Simulation summary

AuBaI<sub>3</sub> in Cm, No. 8 by r²SCAN → E<sub>form</sub> -1.2 eV per atom
Nb<sub>4</sub>O<sub>5</sub>I<sub>10</sub> in C2, No. 5 by HSE06+D3 → theoretical smallest direct gap 1.48 eV, theoretical electronic band gap E<sub>g</sub> with SOC included 1.37 eV, mass per unit volume 5.22 g/cm3, energy above the lowest-energy combination of other phases 31 meV per atom